RuNb₂B₂ in P4/mnc was studied in r²SCAN, where its volume-specific absorption cross-section σ_abs/V of a small sphere in H₂O (400–700 nm) equals 10 μm²/μm³ and its volume-specific absorption cross-section σ_abs/V of a small sphere in H₂O (700–1350 nm) equals 4.3 μm²/μm³.